Simulation summary

formula  space group  functional  CV at 50 K [J/(mol K)]  CV at 100 K [J/(mol K)]  CV at 200 K [J/(mol K)]  CV at 298 K [J/(mol K)]  CV at 600 K [J/(mol K)]  CV at 1000 K [J/(mol K)]
Sr3Mn2FeO9  P-3m1, No. 164  r2SCAN+U  42  132  250  304  354  366